Simulation summary

## PdIrRh<sub>4</sub> (space group No. 123)
r2SCAN meta-GGA results
DOS at E<sub>F</sub> with SOC: 1.44 per eV per atom

## Ta<sub>4</sub>CS<sub>5</sub> (space group No. 12)
r2SCAN meta-GGA results
DOS at E<sub>F</sub> with SOC: 0.17 per eV per atom
cohesive energy including spin-orbit coupling: 6.33 eV per atom

## Ga<sub>3</sub>Pt<sub>4</sub>TiLa<sub>2</sub> (space group No. 115)
r2SCAN meta-GGA results
DOS at E<sub>F</sub> with SOC: 0.72 per eV per atom

## Ga<sub>3</sub>PtNb<sub>2</sub> (space group No. 194)
r2SCAN meta-GGA results
DOS at E<sub>F</sub> with SOC: 0.25 per eV per atom

## Sc<sub>4</sub>BiTe<sub>3</sub> (space group No. 65)
r²SCAN+rVV10 results
DOS at E<sub>F</sub> with SOC: 0.64 per eV per atom

## PtBaBr<sub>5</sub> (space group No. 15)
r²SCAN+rVV10 results
DOS at E<sub>F</sub> with SOC: 0.03 per eV per atom

## PdMn<sub>4</sub>Hf<sub>5</sub> (space group No. 123)
r2SCAN meta-GGA results
DOS at E<sub>F</sub> with SOC: 0.60 per eV per atom

## Pt<sub>8</sub>SiB<sub>2</sub> (space group No. 12)
r2SCAN meta-GGA results
DOS at E<sub>F</sub> with SOC: 0.35 per eV per atom
cohesive energy including spin-orbit coupling: 5.57 eV per atom

## Rh<sub>3</sub>Te<sub>4</sub> (space group No. 227)
r2SCAN meta-GGA results
DOS at E<sub>F</sub> with SOC: 0.65 per eV per atom

## La2Au3Zn4In (space group P-4m2)
r2SCAN meta-GGA results
DOS at E<sub>F</sub> with SOC: 0.61 per eV per atom

## Pt<sub>4</sub>PdLa (space group No. 187)
r2SCAN meta-GGA results
DOS at E<sub>F</sub> with SOC: 0.65 per eV per atom

## PuCl<sub>2</sub> (space group No. 164)
r²SCAN+rVV10 results
DOS at E<sub>F</sub> with SOC: 0.16 per eV per atom

## Sc2RhPt3Si4 (space group P-4m2)
r2SCAN meta-GGA results
DOS at E<sub>F</sub> with SOC: 0.39 per eV per atom
cohesive energy including spin-orbit coupling: 5.79 eV per atom

## SnVZr (space group No. 139)
r2SCAN meta-GGA results
DOS at E<sub>F</sub> with SOC: 0.37 per eV per atom

## AuVNb<sub>2</sub>N (space group No. 123)
r2SCAN meta-GGA results
DOS at E<sub>F</sub> with SOC: 0.83 per eV per atom

## CuPtPdTi (space group No. 216)
r2SCAN meta-GGA results
DOS at E<sub>F</sub> with SOC: 0.56 per eV per atom

## Zr5Zn2Bi (space group I4/mcm)
r2SCAN meta-GGA results
DOS at E<sub>F</sub> with SOC: 0.63 per eV per atom

## CdHg<sub>2</sub>Te<sub>2</sub>Se (space group No. 36)
r²SCAN+rVV10 results
DOS at E<sub>F</sub> with SOC: 0.001 per eV per atom

## Sc5WRu6 (space group Cmmm)
r2SCAN meta-GGA results
DOS at E<sub>F</sub> with SOC: 0.43 per eV per atom
cohesive energy including spin-orbit coupling: 5.91 eV per atom

## Au<sub>5</sub>HfSc<sub>4</sub> (space group No. 123)
r2SCAN meta-GGA results
DOS at E<sub>F</sub> with SOC: 0.67 per eV per atom

## Pd<sub>4</sub>CaSr<sub>2</sub>Sb<sub>3</sub> (space group No. 115)
r2SCAN meta-GGA results
DOS at E<sub>F</sub> with SOC: 0.46 per eV per atom

## Pd<sub>2</sub>AcBaP<sub>2</sub> (space group No. 164)
r2SCAN meta-GGA results
DOS at E<sub>F</sub> with SOC: 0.24 per eV per atom

## ScIr3B2 (space group P6/mmm)
r2SCAN meta-GGA results
DOS at E<sub>F</sub> with SOC: 0.15 per eV per atom
cohesive energy including spin-orbit coupling: 6.59 eV per atom

## Nb3Mo3AlSn (space group R3)
r2SCAN meta-GGA results
DOS at E<sub>F</sub> with SOC: 0.48 per eV per atom

## PtCo<sub>2</sub>Sc<sub>5</sub> (space group No. 140)
r2SCAN meta-GGA results
DOS at E<sub>F</sub> with SOC: 0.79 per eV per atom
cohesive energy including spin-orbit coupling: 4.80 eV per atom

## Au<sub>6</sub>Ba<sub>2</sub>Ge (space group No. 164)
r2SCAN meta-GGA results
DOS at E<sub>F</sub> with SOC: 0.31 per eV per atom

## Ti6NiTe2 (space group P-62m)
r2SCAN meta-GGA results
DOS at E<sub>F</sub> with SOC: 0.69 per eV per atom

## InZnPt<sub>2</sub>Ba (space group No. 119)
r2SCAN meta-GGA results
DOS at E<sub>F</sub> with SOC: 0.46 per eV per atom

## Ca2ZnPb (space group Fm-3m)
r2SCAN meta-GGA results
DOS at E<sub>F</sub> with SOC: 0.12 per eV per atom

## Sn<sub>3</sub>CuPt<sub>4</sub>La<sub>2</sub> (space group No. 115)
r2SCAN meta-GGA results
DOS at E<sub>F</sub> with SOC: 0.49 per eV per atom

## HfTiMoPd (space group P4mm)
r2SCAN meta-GGA results
DOS at E<sub>F</sub> with SOC: 0.60 per eV per atom

## Sn<sub>3</sub>Pd<sub>12</sub>V (space group No. 123)
r2SCAN meta-GGA results
DOS at E<sub>F</sub> with SOC: 0.26 per eV per atom